| Compound | Space group | System | Theory | Result |
|---|---|---|---|---|
| orthorhombic Bi<sub>2</sub>CoO<sub>3</sub>(SO<sub>4</sub>) | Pbcm | - | r2SCAN+U+rVV10 and HSE06 | maximum polar-mode LO frequency ω<sub>LO</sub> 1177 cm⁻¹ |
| orthorhombic Ta<sub>4</sub>RhC<sub>2</sub> | Cmcm | - | r²SCAN | resistivity × MFP, worst axis 25.9 ×10⁻¹⁶ Ω m² |
| cubic La<sub>2</sub>Zr<sub>2</sub>S<sub>7</sub> | Fd-3m | - | r²SCAN | calculated E<sub>g</sub>^dir 1.773 eV |
| In<sub>2</sub>O<sub>3</sub>(110) (bixbyite structure) covered by Cd(0001) | - | - | r2SCAN+rVV10 with HSE06 band edges | n-type SBH -0.11 eV |
| rhombohedral Ba<sub>2</sub>Co<sub>9</sub>O<sub>14</sub> | R-3 | - | r2SCAN+U | mean Bader charge on barium atoms 1.61 e; mean Bader charge on cobalt atoms 1.45 e; mean Bader charge on oxygen atoms -1.16 e |
| LaAgSeS | R-3m | electrons | HSE06 with spin–orbit coupling | thermoelectric power (TEP) at 600 K with doping of 1e+18 per cubic centimetre -518 uV/K; thermoelectric power (TEP) at 600 K with doping of 1e+19 per cubic centimetre -324 uV/K; thermoelectric power (TEP) at 600 K with doping of 1e+20 per cubic centimetre -159 uV/K; thermoelectric power (TEP) at 600 K with doping of 1e+21 per cubic centimetre -80 uV/K |
| rhombohedral CsTl<sub>2</sub>SbCl<sub>6</sub> | R3 | - | r2SCAN+rVV10 | cell volume per atom 33.8 A^3/atom |
| ML WS<sub>2</sub> supported on Ru(10-10) | - | - | r2SCAN+rVV10 | work per unit area to rigidly separate the interface 1.644 J/m²; sheet-to-surface distance 2.231 Å; work function Φ of the contact 4.829 eV; vacuum level with the sheet relative to that without it -0.143 eV |